Computed values

IrHfSr2O6 in C2/m was studied in r2SCAN+D3(BJ), where its unit cell volume (Z = 2) equals 256.7 Å³ and its volume per atom equals 12.84 Å³. Within HSE06 hybrid DFT, AlInCu2S2Se2 in P1 is found to have a cell volume of 173.2 Å³ and a number of formula units Z of 1. TaTi in P-3m1 was studied in PET-OMat-S (machine-learned potential), where its unit cell volume (4 atoms) equals 72.16 Å³ and its volume per atom equals 18.04 Å³. Within DFT (PBEsol), Al2RhRu in Pm is found to have a unit-cell volume of 157.3 Å³, a number of atoms in the cell of 12 and a volume per atom of 13.11 Å³. ordered Ga0.625Al0.375Sb in R3m was studied in r2SCAN meta-GGA, where its conventional cell volume (hexagonal axes, 48 atoms) equals 1399 Å³. MoHgF6 in P6_3/mmc was studied in rev-vdW-DF2 (remark: doubtful), where its volume of the unit cell equals 293.9 Å³ and its number of atoms in the cell equals 16. Sb4Se3 in R-3m was studied in r2SCAN+D3(BJ), where its unit cell volume (hexagonal axes) equals 1187 Å³, its number of formula units Z equals 6 and its volume per atom equals 28.26 Å³. Within r2SCAN meta-GGA, Nb2Co3Rh3 in Fmmm is found to have a cell volume V of 421.4 Å³, a number of formula units Z of 4 and a volume per atom of 13.17 Å³. Within MACE-MPA-0 (machine-learned potential), PtAgPb in Imma is found to have a unit cell volume (Z = 4) of 252.9 Å³. Li4Cl3Br in R-3m was studied in DFT-LDA, where its unit cell volume (hexagonal axes) equals 393.8 Å³ and its number of formula units Z equals 3. Within MACE-MPA-0 (machine-learned potential), Ni2CaGeSi in P4/nmm is found to have a volume of the unit cell of 159.4 Å³ and a number of formula units Z of 2. TiHf3P4 in P3m1 was studied in BEEF-vdW, where its unit cell volume equals 139.3 Å³ and its number of formula units Z equals 1.